BiSbO2Te2 (Cmmm) by PBE → unit-cell volume 294.6 Å³, number of atoms in the cell 12
HfNb4 (No. 166) by HSE06 → unit-cell volume (hexagonal axes) 280.4 Å³, number of atoms in the cell 15
MoP4Ta2W (No. 156) by PBEsol → unit-cell volume 118.7 Å³, number of formula units Z 1
InScSe2 (No. 140) by LDA → unit-cell volume (Z = 4) 399.8 Å³, volume per atom 24.99 Å³
La2STe2 (No. 166) by HSE06+D3 → unit-cell volume (hexagonal axes, Z = 3) 495.1 Å³, volume per atom 33.01 Å³
Ti4NiH5 (P-4m2) by r2SCAN → unit-cell volume 178.4 Å³, number of atoms in the cell 20
HeCa3Al2O6 (I4/mmm) by r2SCAN → unit-cell volume 257.3 Å³, number of formula units Z 2
AgGaTe2 (P1) by HSE06 (remark: doubtful: it relaxed to a cell whose proportions differ from the given one's by over 8%) → unit-cell volume (Z = 2) 268.9 Å³
AlBr7Pb2 (No. 157) by r²SCAN+rVV10 → unit-cell volume (10 atoms) 350.1 Å³, volume per atom 35.01 Å³
NaZnP (P4/nmm) by PBEsol → unit-cell volume 110.0 Å³, number of atoms in the cell 6
MoTa4W (No. 38) by r²SCAN+SOC → unit-cell volume 206.0 Å³, number of formula units Z 2
B2 CuPd (No. 221) by PBE → unit-cell volume 27.33 Å³, number of atoms in the cell 2
As2LiLuMg (No. 156) by r2SCAN → unit-cell volume (Z = 1) 104.0 Å³
diamond cubic Si (Fd-3m) by PBEsol → unit-cell volume (8 atoms) 161.0 Å³
Cd2HgSeTe2 (No. 44) by PBE → unit-cell volume 411.4 Å³, number of atoms in the cell 12
Ba2La4O2Sb3 (No. 139) by r2SCAN → unit-cell volume (Z = 2) 675.8 Å³
InGaTe3 (Cmc21) by PET-MAD-S 1.6+D3(BJ) (machine-learned potential) → unit-cell volume 635.9 Å³, number of atoms in the cell 20, volume per atom 31.80 Å³
rock-salt BiSc by r²SCAN+rVV10 → unit-cell volume 215.8 Å³, number of atoms in the cell 8, volume per atom 26.98 Å³
LaNa3O3 (No. 221) by HSE06 → unit-cell volume (7 atoms) 114.7 Å³, volume per atom 16.38 Å³
Ta5Ti2 (No. 12) by r2SCAN → unit-cell volume (14 atoms) 249.5 Å³
AlMnNi (No. 129) by r2SCAN → unit-cell volume 67.85 Å³, number of atoms in the cell 6
Mg5Se4SnTe2 (No. 156) by r2SCAN → unit-cell volume 364.1 Å³, number of formula units Z 1
Mg2Sn2S3Se (Cm) by LDA → unit-cell volume 342.0 Å³, number of atoms in the cell 16
Li3TaTe4 (No. 215) by r2SCAN → unit-cell volume (Z = 1) 292.6 Å³